First-principles data

TiNbO4 [I41md]
functional: PBEsol+U
remark: signs depend on the cell's orientation
d15 coefficient: -15.8 pC/N
d31 coefficient: 0.6 pC/N
d33 coefficient: -1.7 pC/N

monoclinic Ga2S3
functional: DFT (r2SCAN)
remark: signs depend on the cell's orientation
d11 coefficient: -3.3 pC/N
d12 coefficient: 2.6 pC/N
d13 coefficient: 0.8 pC/N
d15 coefficient: -0.9 pC/N
d24 coefficient: 3.6 pC/N
d26 coefficient: 3.9 pC/N

Re2PbO8 [No. 157]
functional: DFT (r2SCAN)
remark: signs depend on the cell's orientation
d11 coefficient: 14.0 pC/N
d15 coefficient: -29.0 pC/N
d31 coefficient: 1.1 pC/N
d33 coefficient: -41.0 pC/N

TiAg3F7 [No. 160]
functional: DFT (r2SCAN)
remark: signs depend on the cell's orientation
d15 coefficient: -2.4 pC/N
d22 coefficient: -7.0 pC/N
d31 coefficient: -0.9 pC/N
d33 coefficient: 2.5 pC/N

V3SnO8 [No. 1]
functional: PBEsol+U
remark: signs depend on the cell's orientation
d21 coefficient: -0.5 pC/N
d22 coefficient: -0.1 pC/N
d23 coefficient: -0.3 pC/N
d24 coefficient: -1.9 pC/N
d25 coefficient: -0.4 pC/N
d26 coefficient: 2.5 pC/N

SnTiO4 [No. 8]
functional: DFT (r2SCAN)
remark: signs depend on the cell's orientation
d31 coefficient: 2.0 pC/N
d32 coefficient: -2.1 pC/N
d33 coefficient: 3.9 pC/N
d35 coefficient: -2.8 pC/N

BaAg2GeSe4 [I222]
functional: r2SCAN+rVV10 and r2SCAN
remark: signs depend on the cell's orientation
d14 coefficient: -0.6 pC/N
d25 coefficient: 8.1 pC/N
d36 coefficient: 2.1 pC/N

InGa3N4 [Cm]
functional: DFT (r2SCAN)
remark: signs depend on the cell's orientation
d11 coefficient: 0.8 pC/N
d12 coefficient: -0.8 pC/N
d13 coefficient: -0.4 pC/N
d15 coefficient: 5.9 pC/N
d24 coefficient: -5.3 pC/N
d26 coefficient: -2.1 pC/N